First-principles data

compound & space group & case & functional & result \\
\hline
AlBAs2 & P-4m2, #115 & external pressure of 2 GPa & PBEsol & calculated minimum direct band gap 0.540 eV \\
lanthanum ditelluride & P4/nmm, #129 & - & r2SCAN & magnetic moment per atom 0.00 μB/atom \\
intermetallic W2Nb & P-3m1, #164 & - & MACE-MPA-0 (machine-learned potential) & lowest optical-branch frequency at the BZ center (negative for an imaginary mode) 149.8 1/cm \\
copper dialuminide & P-3m1, #164 & keeping the NiAl2 lattice & PBEsol & average nearest-neighbour interatomic distance 2.503 Å; mean distance d_avg of the 6 nearest atoms from the Cu site 2.503 Å \\